Computed values

| compound | space group | case | functional | result |
|---|---|---|---|---|
| Pd2Co9Fe | #156 | - | EAM (force field) | elastic constant C44 52.02 GPa; Poisson's ratio (Hill average) 0.356; longitudinal speed of sound in a polycrystal 5.156 km/s; transverse speed of sound in a polycrystal 2.440 km/s; elastic Debye temperature 358.0 K |
| VSrF6 | #166 | at the lattice parameters of BaVF6 | HSE06 | lowest optical phonon at the zone centre (negative if imaginary) -637.2 cm⁻¹ |
| U3CaRb4S12 | #229 | - | r2SCAN shifted to the HSE06 gap + SOC | direct absorption at 589 nm 23 per μm; efficiency of an ideal solar cell 0.5 μm thick by direct absorption 29.5 % |
| Al3BN2P2 | P-4m2 | at 8 GPa | MS2 | volume 12.2 Å³/atom |